Simulation summary

Within r²SCAN, SrPdPtIn2 (P4/nmm) is found to have a permittivity at 633 nm (ε1) of -9.8 and a permittivity at 633 nm (ε2) of 12.
Within r²SCAN, Y8CTe4S3 (#166) is found to have a permittivity at 633 nm (ε1) of 4.3 and a permittivity at 633 nm (ε2) of 8.8.
Within r²SCAN, LiSr2AlSi2 (#72) is found to have a permittivity at 633 nm (ε1) of 16 and a permittivity at 633 nm (ε2) of 14.
SrPd4Sn4 (#87) was studied in r²SCAN, where its permittivity at 633 nm (ε1) equals -2.7 and its permittivity at 633 nm (ε2) equals 35.
La2AgAuZn4 (#38) was studied in r²SCAN, where its permittivity at 633 nm (ε1) equals -4.7 and its permittivity at 633 nm (ε2) equals 23.
Ca2LaMg (P4mm) was studied in r²SCAN, where its permittivity at 633 nm (ε1) equals -9.7 and its permittivity at 633 nm (ε2) equals 11.
LaNi4As3 (P4/mmm) was studied in r²SCAN, where its permittivity at 633 nm (ε1) equals -2.5 and its permittivity at 633 nm (ε2) equals 14.
Within r²SCAN, La3Ag2Zn (#123) is found to have a permittivity at 633 nm (ε1) of -4.5 and a permittivity at 633 nm (ε2) of 14.
Within r²SCAN, La2NiCu3Sb4 (#115) is found to have a permittivity at 633 nm (ε1) of -2.0 and a permittivity at 633 nm (ε2) of 20.
Sr2Au3InAl4 (#115) was studied in r²SCAN, where its permittivity at 633 nm (ε1) equals -8.0 and its permittivity at 633 nm (ε2) equals 17.
Y2Rh4Cu2B (I4/mmm) was studied in r²SCAN, where its permittivity at 633 nm (ε1) equals 3.7 and its permittivity at 633 nm (ε2) equals 21.
RhPtCuSn (F-43m) was studied in r²SCAN, where its permittivity at 633 nm (ε1) equals -4.6 and its permittivity at 633 nm (ε2) equals 14.
Within r²SCAN, Nb2Au (#139) is found to have a permittivity at 633 nm (ε1) of -5.5 and a permittivity at 633 nm (ε2) of 27.
Within r²SCAN, La3Pt8Zn (#160) is found to have a permittivity at 633 nm (ε1) of 3.6 and a permittivity at 633 nm (ε2) of 19.
Within r²SCAN, Sc4MgPdAl2 (#166) is found to have a permittivity at 633 nm (ε1) of -2.2 and a permittivity at 633 nm (ε2) of 19.
Within r²SCAN, TiTa6Nb5 (#71) is found to have a permittivity at 633 nm (ε1) of -4.1 and a permittivity at 633 nm (ε2) of 10.
Within r²SCAN, ScZr5Rh6 (#65) is found to have a permittivity at 633 nm (ε1) of -2.2 and a permittivity at 633 nm (ε2) of 11.
Within r²SCAN, Ti5Ge2Sb2 (#64) is found to have a permittivity at 633 nm (ε1) of 3.6 and a permittivity at 633 nm (ε2) of 13.
Within r²SCAN, Mg2In6Bi (#12) is found to have a permittivity at 633 nm (ε1) of -38 and a permittivity at 633 nm (ε2) of 21.
SrYMg4 (F-43m) was studied in r²SCAN, where its permittivity at 633 nm (ε1) equals -7.8 and its permittivity at 633 nm (ε2) equals 5.8.
YSc2MgZn4 (#166) was studied in r²SCAN, where its permittivity at 633 nm (ε1) equals 0.89 and its permittivity at 633 nm (ε2) equals 18.
Within r²SCAN, Pd2ZnAl8 (#12) is found to have a permittivity at 633 nm (ε1) of -8.5 and a permittivity at 633 nm (ε2) of 39.
Within r²SCAN, Cu3AlSe4 (I-42m) is found to have a permittivity at 633 nm (ε1) of 0.38 and a permittivity at 633 nm (ε2) of 0.72.
Within r²SCAN, Mg6RhAg5 (#71) is found to have a permittivity at 633 nm (ε1) of -11 and a permittivity at 633 nm (ε2) of 11.